[DFT (r2SCAN)] TiAu2 (space group I4/mmm): calculated VBM–CBM gap = 0.00 eV